First-principles data

With r²SCAN+rVV10, we obtain for MgScZr2C [P4/mmm, tetragonal] an average DOS within approximately ±0.4 eV of the Fermi level of 0.570 states/eV per atom.
Calculations on ordered Zr5Mo0.5W0.5 [P-1, triclinic] with r2SCAN yield an average DOS within approximately ±0.4 eV of the Fermi level of 1.245 states/eV per atom.
Calculations on AgBi2F8 [C2/m, monoclinic] with PBEsol (remark: doubtful: the average over energy may be far from the value at the Fermi level itself, and can even change the other way) yield an average DOS within approximately ±0.4 eV of the Fermi level of 0.323 states/eV per atom.
Calculations on CrCu3 [Pm-3m, cubic] with rMS-RPBEl (remark: not the ground state) yield an average DOS within approximately ±0.4 eV of the Fermi level of 0.475 states/eV per atom, a spin polarization around the Fermi energy of 4.23 % and a largest on-site spin moment of 3.650 μ_B.
With HSE03, we obtain for Al-site Pb in Rh2PtAl [I-4m2, tetragonal] (site fraction 1/8) an average DOS within approximately ±0.4 eV of the Fermi level of 0.809 states/eV per atom.
Calculations on Al-site Pb in A15 Nb3Al [Pm-3n, cubic] (site fraction 1/8) with optB88-vdW yield an average DOS within approximately ±0.4 eV of the Fermi level of 1.238 states/eV per atom.
With r2SCAN, we obtain for Sn2PbSi [I-42d, tetragonal] an average DOS within approximately ±0.4 eV of the Fermi level of 0.084 states/eV per atom and a highest Γ-point phonon frequency of the simulation cell of 324.3 cm^-1.
Calculations on Sc-site Hf (site 1 of 3) in Sc3ZrGe2C2 [P3m1, trigonal] (site fraction 1/12) with optB88-vdW yield an average DOS within approximately ±0.4 eV of the Fermi level of 0.281 states/eV per atom.